| compound | symmetry | system | theory | result |
|---|---|---|---|---|
| orthorhombic silver indium sulfide | - | H_i defect | the study of a defect (r2SCAN+rVV10, against HSE06's band edges) | defect formation energy (DFE) with EF at the center of the band gap, under defect-favoring growth conditions 1.05 eV |
| Pb4PtTi3O12 | R3c | Tl on Pb's site | the study of a defect (r2SCAN, against HSE06's band edges) | defect formation energy (DFE) with EF at the center of the band gap, under defect-favoring growth conditions 1.08 eV; classical energy barrier to non-radiative capture at the defect 0.22 eV |
| CdSc2S4 | Fd-3m, No. 227 | P_S defect | the study of a defect (r2SCAN, against HSE06's band edges, with one trapped carrier's self-interaction removed) | defect formation energy (DFE) with EF at the center of the band gap, under defect-favoring growth conditions 1.68 eV |
| BaSrScAlPo5 | Cmc2_1, No. 36 | H_i defect | the study of a defect (r2SCAN+rVV10, against HSE06's band edges) | defect formation energy (DFE) with EF at the center of the band gap, under defect-favoring growth conditions 1.57 eV; defect formation energy of interstitial hydrogen in the +1 charge state for EF at the top of the valence band 1.06 eV |
| Be3Te2I2 | P-4m2 | Li on Be's site | the study of a defect (r2SCAN+rVV10, against HSE06's band edges) | defect formation energy (DFE) with EF at the center of the band gap, under defect-favoring growth conditions 0.64 eV |
| calcium antimonide | Pnma, No. 62 | H_i defect | the study of a defect (r2SCAN+rVV10, against HSE06's band edges, with one trapped carrier's self-interaction removed) | defect formation energy (DFE) with EF at the center of the band gap, under defect-favoring growth conditions 0.16 eV |
| trirutile-type Al2TeO6 | - | Mg_Al defect | the study of a defect (r2SCAN+rVV10, against HSE06's band edges, with one trapped carrier's self-interaction removed) | defect formation energy (DFE) with EF at the center of the band gap, under defect-favoring growth conditions 0.51 eV |
| zinc thioaluminate | P2_1, No. 4 | P_S defect | the study of a defect (r2SCAN, against HSE06's band edges, with one trapped carrier's self-interaction removed) | defect formation energy (DFE) with EF at the center of the band gap, under defect-favoring growth conditions 0.25 eV |
| ThSnBr6 | P-6 | In on Sn's site | the study of a defect (r2SCAN+rVV10, against HSE06's band edges) | defect formation energy (DFE) with EF at the center of the band gap, under defect-favoring growth conditions 0.37 eV; classical energy barrier to non-radiative capture at the defect 0.45 eV |
| Cs2Pt3S4 | Fmmm, No. 69 | H_i defect | the study of a defect (r2SCAN+rVV10, against HSE06's band edges) | defect formation energy (DFE) with EF at the center of the band gap, under defect-favoring growth conditions 2.01 eV; defect formation energy of interstitial hydrogen in the +1 charge state for EF at the top of the valence band 0.71 eV |
| Pb3Ta2Nb2O13 | Pmma | Tl on Pb's site | the study of a defect (r2SCAN, against HSE06's band edges) | defect formation energy (DFE) with EF at the center of the band gap, under defect-favoring growth conditions -0.03 eV; classical energy barrier to non-radiative capture at the defect 0.31 eV |
| silver selenate | Fddd, No. 70 | H_i defect | the study of a defect (r2SCAN, against HSE06's band edges) | defect formation energy (DFE) with EF at the center of the band gap, under defect-favoring growth conditions 0.93 eV |